First-principles data

When NiAsSe in P213 is calculated with r²SCAN, the formation energy is -0.31 eV per atom.